Calculated properties

formula; symmetry; functional; CIE L*; CIELAB a* (+ red, − green); yellowness (b*); C* value in CIELAB color space
Zr4AuGa3; Pmm2; r²SCAN; 71; 4; 2; 4
La3Zn9Al2; Immm; r²SCAN; 84; -2; -1; 2
LaCoRuB2; I-4m2; r²SCAN; 73; -2; 8; 9
ScMnAl5; P4/mmm; r²SCAN; 78; 2; -2; 3
Zr2TaGe2; P4/mbm; r²SCAN; 73; 1; 2; 3
Ca2Ni6SiB; R-3m; r²SCAN; 80; -2; 6; 6
MgCoIrGa; F-43m; r²SCAN; 83; 0.00; 8; 8
Rh2CuZn; P4/mmm; r²SCAN; 79; 1; -1; 1
Zr2VMn3; P63/mmc; r²SCAN; 79; 1; 3; 3
Fe3RhPd2; Cmmm; r²SCAN; 82; 0.00; 1; 1
V2RhPd; P4/mmm; r²SCAN; 83; 3; 1; 4
Sc4Ni2RhGa; R-3m; r²SCAN; 69; 2; 0.00; 2